First-principles data

| Compound | Space group | Case | Theory | Remark | Result |
|---|---|---|---|---|---|
| tetragonal AuCsS2 | P4/mbm, No. 127 | - | r2SCAN+rVV10 | - | energy separation ΔE to the next valence band 0.00 eV |
| Mg3Al14O24 | Cm | - | r2SCAN | - | net magnetization 0.00 μB/atom |
| InSe on SnS | - | - | HSE06 with r2SCAN's spin-orbit shift | - | computed Eg(SnS) 2.126 eV; computed Eg(InSe) 2.388 eV |
| orthorhombic MoTi3Si2 | Fmm2, No. 42 | - | PBEsol | - | lowest zone-center optical phonon frequency (negative if imaginary) 163.5 cm⁻¹ |
| Zr2La2O7 pyrochlore | - | cerium at the lanthanum position | HSE06 | - | transition level ε(+1/0) measured from the VBM 2.31 eV; transition level ε(+1/0) measured down from the CBM 3.29 eV; transition level ε(0/−2) measured from the VBM 4.70 eV; transition level ε(0/−2) measured down from the CBM 0.90 eV; transition level ε(−2/−3) measured from the VBM 5.22 eV; transition level ε(−2/−3) measured down from the CBM 0.39 eV |
| Pd4PtSb2 | P4/mmm | - | r2SCAN | - | g(EF) 0.56 per eV per atom |
| monoclinic ZrO2 | - | defect pair of scandium at the zirconium position and tantalum at the zirconium position | HSE06 | - | pairing energy for (Sc_Zr–Ta_Zr) (q = +1) formed from Sc_Zr (q = 0) + Ta_Zr (q = +1) (energy released on pairing) 0.04 eV; pairing energy for (Sc_Zr–Ta_Zr) (q = 0) formed from Sc_Zr (q = -1) + Ta_Zr (q = +1) (energy released on pairing) 0.24 eV; pairing energy for (Sc_Zr–Ta_Zr) (q = -1) formed from Sc_Zr (q = -1) + Ta_Zr (q = 0) (energy released on pairing) 0.04 eV |
| tetragonal BiPd6Hf | P4/mmm, No. 123 | - | r2SCAN | - | (ρλ)_max (worst transport axis) 34.4 ×10⁻¹⁶ Ω m² |
| tetragonal Ni5Co4 | I4/m, No. 87 | - | r2SCAN | - | cobalt 3d density of states at the Fermi energy per eV per cobalt atom 0.76; nickel 3d density of states at the Fermi energy per eV per nickel atom 0.92 |
| Lu2InGaN4 | Amm2 | - | HSE06 | - | computed Eg (direct) 2.423 eV |
| anosovite-type Ta3N5 | - | nickel at the tantalum position, 8f site at (0, 0.13, 0.56) | r2SCAN with HSE06 band edges | further charges may be stable | spectral width of the emission at T = 300 K (h⁺ capture, initial q = -2) 0.43 eV |
| Ba2SmSbO6 | Fm-3m | - | r2SCAN | - | highest ν_NQR(O) 1.11 MHz |